Within DFT-r2SCAN, a (112) slab of CuZr₂Ge₂ (C2/m, monoclinic) is found to have a surface energy of 1.6 J/m2. The (0001) surface of VRu3Ir3 (P63/m) was studied in DFT-r2SCAN, where its surface energy equals 2.8 J/m2. The (102) surface of Nb5TcNi2B6 (Amm2) (no spin) was studied in DFT-r2SCAN, where its surface energy equals 3.3 J/m2. A (111) slab of HfNiLa₂O₆ (P2₁/c, monoclinic) was studied in r²SCAN+U, where its surface energy equals 1.4 J/m2. A (100) slab of Co₂Ge (Pnma, orthorhombic) (t_film = 9.9 Å) was studied in DFT-r2SCAN, where its surface energy equals 1.4 J/m2. A (310) slab of TlTi₃C (Pm3̄m, cubic) was studied in DFT-r2SCAN, where its surface energy equals 2.2 J/m2. Within DFT-r2SCAN, a (102) slab of ordered Be₂GaGe₁.₅Si₀.₅N₅ (P2₁, monoclinic) is found to have a surface energy of 2.2 J/m2. A (201̄) slab of Ca₅Si₂N₆ (C2/m, monoclinic) was studied in DFT-r2SCAN, where its surface energy equals 1.2 J/m2. A (001) slab of VTi (P4/nmm, tetragonal) (t_film = 6.4 Å) was studied in DFT-HSE06 (remark: doubtful: it includes the strain energy of another functional's geometry), where its surface energy equals 1.4 J/m2. A (111̄) slab of RhAgS₂ (P2₁/m, monoclinic) was studied in r²SCAN+rVV10, where its surface energy equals 0.8 J/m2. A (001) slab of CoIr (I4₁/amd, tetragonal) (t_film = 5.6 Å) was studied in DFT-r2SCAN (remark: doubtful: it includes the strain energy of another functional's geometry), where its surface energy equals 2.8 J/m2. A (011̄9) slab of Ca₂Na₂N (P3̄m1, trigonal) was studied in r²SCAN+rVV10 (remark: perhaps lowered by a distortion), where its surface energy equals 0.5 J/m2. Within DFT-r2SCAN, a (0001) slab of ordered In₀.₅Ga₀.₅O (R3̄m, rhombohedral) (outermost layer half a plane of In, subsurface O) is found to have a surface energy of 0.5 J/m2. Within DFT-r2SCAN, a (101) slab of YSi₃ (I4/mmm, tetragonal) (outermost layer 2 Si, subsurface Si) is found to have a surface energy of 0.9 J/m2. A (105) slab of Au₅Cu₂ (I4/mmm, tetragonal) was studied in DFT-r2SCAN, where its surface energy equals 1.1 J/m2. Within r²SCAN+rVV10, a (001) slab of ZrIn₂F₆ (C2/m, monoclinic) (outermost layer In, subsurface 2 F) is found to have a surface energy of 0.1 J/m2.